Q: What does DFT-LDA give for AlBN₂ (#187)?
A: The unit cell volume is 42.91 Å³, the number of atoms in the cell is 4 and the volume per atom is 10.73 Å³.

Task: estimate the r2SCAN meta-GGA result for PbGeF₆ (#148).
Answer: unit cell volume (hexagonal axes) 301.9 Å³ and number of formula units Z 3

Task: estimate the revPBE result for In₂AsSb (#115).
Answer: unit cell volume 135.4 Å³ and number of formula units Z 1

Q: What does r2SCAN meta-GGA give for BaAu3Zn2 (Cmcm)?
A: The unit cell volume is 521.0 Å³ and the number of atoms in the cell is 24.

Q: What does DFT-LDA give for Al₂Cs₂N₂S (#12)?
A: The unit cell volume (Z = 2) is 276.6 Å³.

Task: estimate the r2SCAN+D4 result for Y₂O₂CN₂ (#164).
Answer: unit cell volume (Z = 1) 96.67 Å³

Q: What does OFR2 give for Y4P3Sb (Cmmm)?
A: The unit cell volume (16 atoms) is 382.5 Å³.

Q: What does r2SCAN meta-GGA give for RhLa₄Si₅O₁₈ (#1)?
A: The unit cell volume is 396.2 Å³ and the number of formula units Z is 1.